Task: estimate the HSE06 result for trigonal Be12 Li2 Mg3 N12 Si1 [P-31m].
Answer: volume of the conventional unit cell 211.8 Å³ and number of formula units Z 1

Task: estimate the LDA result for TiZnGa2 [C2/m].
Answer: volume of the conventional unit cell 113.0 Å³, number of atoms in the cell 8 and volume per atom 14.12 Å³

Task: estimate the PET-OMAD-S (machine-learned potential) result for Ca2PtH4 [I4/mmm].
Answer: volume of the conventional unit cell (Z = 2) 164.8 Å³

Q: What does SevenNet-0+D3(BJ) (machine-learned potential) give for tetragonal Hf1 O8 Si2 Zr1 [I-4m2]?
A: The volume of the conventional unit cell is 263.6 Å³, the number of atoms in the cell is 24 and the volume per atom is 10.98 Å³.